Computed values

CeAc2CuS5 in Cmc21 by r²SCAN -> resistivity times mean free path along worst axis 576 ×10⁻¹⁶ Ω m², spin polarisation of current 9 %
wurtzite AlAs in P63mc, self-trapped electron polaron by r²SCAN (remark: no self-trapped carrier was found) -> trapping energy 0.00 eV
PbBrF in P4/nmm by r²SCAN -> bulk modulus 38 GPa
Ba2Cu2S3 in C2/m by r²SCAN+rVV10 -> elastic constant (C46) 0.0 GPa
Pd7CuP2 in I4/mmm by PET-MAD-S 1.6 (machine-learned potential) -> elastic constant C44 48.61 GPa, Poisson's ratio (Hill average) 0.340, longitudinal speed of sound in a polycrystal 4.718 km/s, transverse speed of sound in a polycrystal 2.323 km/s, elastic Debye temperature 316.1 K
ZnMoTeO6 in P21212 by r²SCAN -> rms displacement along one axis (Te, 0 K) 3.3 pm, rms displacement along one axis (Te, 300 K) 7.6 pm
Si5GeSn4 in I-4m2 by GFN1-xTB (tight binding) -> volume 26.4 Å³/atom
K2MgS2 in Ibam by r²SCAN+rVV10 -> electron mass (along c) 0.32 m_e, electron mass (along a) 0.33 m_e, electron mass (along b) 0.37 m_e